RbCdYBr5Cl in P1; LAK (remark: doubtful: it includes the strain energy of another functional's geometry); energy of mixing from RbCdYBr6 and RbCdYCl6 in the P312 structure: -1.208 meV/atom